LaPtAu [C2/m] | DFT-PBE | total spin moment per formula unit 0.00 μB
K2MnGeF6 [R-3] | MS-B86bl (remark: other calculations of this phase find no net moment) | magnetic moment 5.0 μB/formula unit
V2H(PO4) [I41/amd] | r²SCAN+rVV10 | magnetic moment 0.00 μB/formula unit
In2SbAs [I-42d] | HSE06+D3 | magnetic moment per formula unit 0.00 μB
PdO2 [Pnnm] | DFT-r2SCAN | magnetic moment 0.00 μB per formula unit
Zn4Ge5P6Te [F-43m] | DFT-r2SCAN | total spin moment 0.00 μB per formula unit
Co2Pt3Cu [P4/mmm] | optB88-vdW | net moment 4.66 μB/formula unit
InSb [P-3m1] | r²SCAN+rVV10 | magnetic moment 0.00 μB per formula unit